Computed values

* plattnerite (PbO2), (110) slab, O-terminated, with Pb2O2 beneath: r²SCAN surface energy γ 0.81 J m⁻²
* cubic Li2PtGa(111) surface in F-43m: r²SCAN surface energy γ 0.80 J m⁻²
* monoclinic Cs2SnSe3(20-1) surface in C2/m: r2SCAN+rVV10 surface energy γ 0.22 J m⁻²
* Hf2Sn in P63/mmc, (0001) surface: r²SCAN surface energy γ 1.66 J m⁻²
* PbNb8O21 in P2/c, (10-1) surface: r²SCAN surface energy γ 0.81 J m⁻²
* monoclinic Ga7AlSb4As4(010) surface in Pm: r2SCAN+rVV10 surface energy γ 0.74 J m⁻²
* NiTh5N4 in Cmcm, (131) surface, no spin: r²SCAN surface energy γ 1.27 J m⁻²
* monoclinic ordered Hf0.25Ti0.75O2(110) surface in Cm: r2SCAN+rVV10 surface energy γ 0.96 J m⁻²
* monoclinic Cu2ZnGeTeS3(010) surface in Cm, S-terminated, with Cu beneath: r²SCAN surface energy γ 0.49 J m⁻²
* orthorhombic KTb2CuS4(001) surface in Cmcm: r²SCAN surface energy γ 0.55 J m⁻²
* tetragonal Mn2SnO6(100) surface in P42/mnm: r²SCAN surface energy γ 1.32 J m⁻²
* hexagonal Mg3Ir2PdIn3(10-10) surface in P-62m, 13.3 Å film: HSE (remark: doubtful: it includes the strain energy of another functional's geometry) surface energy γ 1.32 J m⁻²
* orthorhombic YTaN2O(100) surface in Pnma, 5.7 Å film: HSE surface energy γ 1.44 J m⁻²
* wurtzite BP(10-10) surface in P63mc: r²SCAN surface energy γ 1.59 J m⁻²
* tetragonal TiAl8(100) surface in I4/mmm, 8.6 Å film: SevenNet-l3i5 (machine-learned potential) surface energy γ 0.95 J m⁻²
* rhombohedral Ni5Pt3(01-12) surface in R-3m: r²SCAN surface energy γ 2.24 J m⁻²